Computed values

Li2V6O13 (C2/m)
functional: hybrid DFT (HSE06)
computed gap of one spin: 4.15 eV